Simulation summary

rhodium trifluoride (RhF3) in Fd-3m, no. 227 by r²SCAN => centre of the most intense infrared absorption band 559 cm^-1, integrated intensity of the strongest infrared absorption band 987 km/mol, IR intensity summed over all modes 1016 km/mol, max. polar LO freq. 616 cm^-1
RbGa3(SeO3)2F6 in P6_3mc, no. 186 by r²SCAN => centre of the most intense infrared absorption band 758 cm^-1, integrated intensity of the strongest infrared absorption band 2341 km/mol, IR intensity summed over all modes 6839 km/mol, max. polar LO freq. 901 cm^-1